Simulation summary

compound, symmetry, theory, result
Se2O5, P21/c, r2SCAN+rVV10, mean phonon frequency (Se) 269 cm-1; mean phonon frequency (O) 423 cm-1
Sr4Fe4O11 (strontium iron oxide), Cmmm, r2SCAN+U, mean phonon frequency (Sr) 135 cm-1; mean phonon frequency (Fe) 282 cm-1; mean phonon frequency (O) 375 cm-1
defect chalcopyrite CdGa2Se4, I-4, r2SCAN+rVV10, mean phonon frequency (Cd) 101 cm-1; mean phonon frequency (Ga) 178 cm-1; mean phonon frequency (Se) 153 cm-1
BaSnP2Se8, P-3, r2SCAN+rVV10, mean phonon frequency (Ba) 58 cm-1; mean phonon frequency (Sn) 117 cm-1; mean phonon frequency (P) 357 cm-1; mean phonon frequency (Se) 127 cm-1
K3GeSe3, C2/m, r2SCAN+rVV10, mean phonon frequency (K) 106 cm-1; mean phonon frequency (Ge) 204 cm-1; mean phonon frequency (Se) 117 cm-1
BaGdCuTe3, Cmcm, r2SCAN+rVV10, mean phonon frequency (Ba) 78 cm-1; mean phonon frequency (Gd) 97 cm-1; mean phonon frequency (Cu) 101 cm-1; mean phonon frequency (Te) 103 cm-1
Sr2ZnRhO6 (strontium zinc rhodium oxide), P21/c, DFT (r2SCAN), mean phonon frequency 291 cm-1; Debye temperature of the mean phonon frequency 559 K; widest phonon gap 8 cm-1; zero point energy 54.2 meV/atom; isochoric specific heat at 298 K 0.469 J/(g K)
TlYbS2 (thallium ytterbium sulfide), R-3m, DFT (r2SCAN), mean phonon frequency (Tl) 43 cm-1; mean phonon frequency (Yb) 99 cm-1; mean phonon frequency (S) 202 cm-1